Calculated properties

Compound  Symmetry  System  Theory  Remark  Result  measured
Ag₃LiO₂  Ibam  -  DFT (r2SCAN)  -  highest phonon frequency 533 cm-1; highest longitudinal phonon frequency at gamma 533 cm-1; mean phonon frequency 241 cm-1; Debye temperature of the mean phonon frequency 462 K; widest phonon gap 47 cm-1; zero point energy 44.8 meV/atom  -
Au2ZrGa  Fm-3m  -  DFT (r2SCAN)  -  reflectance (450 nm) 52 %; reflectance (550 nm) 60 %; reflectance (633 nm) 66 %; reflectance (650 nm) 67 %  -
Ge₂O  P3̄m1  -  HISS  -  calculated band gap 0.00 eV  -
LiNbO3-type ZnSnO3  R3c  holes  PBEsol on HSE06 bands + spin-orbit coupling  At their thermal speed the carriers would travel less than 0.5 nm between collisions, so transport in bands, which the calculation assumes, doesn't hold  highest phonon energy 87 meV  -
amorphous Sb46Se54  -  -  r2SCAN+rVV10  a learned potential made the glass  density 5.34 g/cm³  -
In₂Li₃ (0001)  R3̄m  outermost layer Li, subsurface Li and In and, on the other side, outermost layer Li, subsurface In  DFT (r2SCAN)  -  mean surface energy 0.61 J/m²; mean tensile surface stress averaged over directions 0.3 N/m  -
Al3B2NP4  R3m  -  PET-MAD-S 1.6 (machine-learned potential)  -  lowest optical phonon at the zone centre (negative if imaginary) 92.18 cm⁻¹  -
MgSiO3 post-perovskite  Cmcm  -  DFT (r2SCAN)  -  mean static permittivity 14.1; mean polar phonon 97 meV; mean phonon 61 meV  MgSiO3 (phase not stated): static permittivity 6 (ceramic, at 1 MHz)
GeSe  R-3m  holes  r2SCAN + spin-orbit coupling  The undoped crystal's own electrons and holes change the coefficient by 10 μV/K or more up to 10¹⁹ per cm³ at 300 K, up to 10²⁰ at 600 K and up to 10²⁰ at 900 K, and the second set's often at heavier doping and lower temperature too. Those values, of which some even have their sign reversed, hang on the gap, and on giving electrons and holes the same relaxation time. r2SCAN usually makes a gap too narrow. HSE06 gives these bands a gap of 0.19 eV  highest power factor over relaxation time (300 K) 4.3 ×10¹⁰ W/(m K² s); highest power factor over relaxation time (600 K) 9.9 ×10¹⁰ W/(m K² s); highest power factor over relaxation time (900 K) 18 ×10¹⁰ W/(m K² s)  -
Ir₅MgSc₄  P4/mmm  -  DFT (r2SCAN)  -  wavelength (dip in reflectance) 410 nm; reflectance (dip in reflectance) 31 %  -
K₃B₁₂H₁₂I  R3̄m  -  DFT (r2SCAN)  -  quadrupole coupling size (I) 65.6 MHz; highest NQR line (I) 19.7 MHz  -
Hf2ZrNiPd3As4  Pm  -  DFT (r2SCAN)  -  field gradient Vzz (Zr) 4.86 ×10²¹ V/m²; field gradient's asymmetry (Zr) 0.55; quadrupole coupling size (Zr) 20.7 MHz; highest NQR line (Zr) 5.89 MHz; field gradient Vzz (Ni) 3.80 ×10²¹ V/m²; field gradient's asymmetry (Ni) 0.40  -